compound & space group & case & functional & θ$_{CW}$ (HSE06, fit to magnetic configurations) [K] \\
\hline
Fe2GeO5 & Pnnm & transition: Néel & HSE06 fit to orders & -1013 \\